Simulation summary

Al₃PdGd₂ (P6₃/mmc) | r2SCAN | magnetic moment: 15.41 μB per formula unit
CuCs₂I₃Br (Immm) | r2SCAN+rVV10 | total spin moment: 0.46 μB/formula unit
ScTeSe (P-1) | r2SCAN+rVV10 | total spin moment per formula unit: 0.00 μB
Fe₃Co₃LiGe₄ (R3m) | PBE (remark: another spin order may be lower) | magnetic moment: 5.90 μB/formula unit
IrI₂Cl (C2/m) | r2SCAN+rVV10 | magnetic moment: 0.00 μB per formula unit
Ni₃Mn (I4/mmm) | vdW-DF2 (remark: not the ground state) | magnetic moment per formula unit: 4.07 μB
MgRu2Si (Fm-3m) | r2SCAN | total spin moment: 0.00 μB/formula unit
Zr₂CN (P6₃/mmc) | r2SCAN | total spin moment: 0.00 μB per formula unit